DFT results

r²SCAN gives AuLaS<sub>2</sub> (Pbcm, No. 57) a G of 26.4 GPa, an E of 68.1 GPa, a Poisson ratio (ν) of 0.29, a crystal density of 7.20 g cm⁻³, a bulk modulus under hydrostatic loading of 49.7 GPa and a universal anisotropy factor A<sub>U</sub> of 0.56.

r²SCAN+rVV10 predicts that GeO<sub>5</sub>SrZr (C2/c, No. 15) has a G of 38 GPa and an E of 102 GPa.

r²SCAN+U predicts that CaF<sub>6</sub>Mn<sub>2</sub> (I4/mmm, No. 139) has a G of 34 GPa and an E of 92 GPa.

r²SCAN gives barium bismuth titanate (Cc, No. 9) a G of 52 GPa and an E of 132 GPa.